Calculated properties

Formula & Space group & Case & Functional & Quadrupole splitting (Au) [mm/s] \\
\hline
PdAgAuBi & No. 216 & Au-197 Moessbauer spectrometry & r2SCAN meta-GGA & 0.00 \\